Within r2SCAN with HSE06 band edges, Tm on Ca's site in CaGaO(BO3) [Ccc2] (in the growth that favours it most) is found to have a formation energy (E_F = E_g/2) of -0.24 eV. Within HSE06, the vacancy–Se complex (V_S–Se_S) in 2H-MoS2 (remark: Se_S–v_S(-1) has its parts in two layers) is found to have a M_tot (q = -1) of 1 μ_B. Rb2InBi [Cmcm] was studied in r2SCAN, where its frequency of the lowest Γ-point optical mode (negative values denote imaginary frequencies) equals -56.68 cm^-1. half-Heusler TaFeSb (for T = 600 K) was studied in r2SCAN, where its lattice thermal conductivity (k_L) equals 15 W/m·K, its lattice thermal conductivity without isotope scattering equals 15 W/m·K, its lattice thermal conductivity including grain-boundary scattering (100 nm grains) equals 9.9 W/m·K, its lattice component of thermal diffusivity equals 6.3 mm²/s, its constant-volume volumetric heat capacity ρc_v equals 2.35 MJ/(m³ K) and its heat-capacity-weighted phonon–phonon linewidth in per cent of frequency equals 0.88.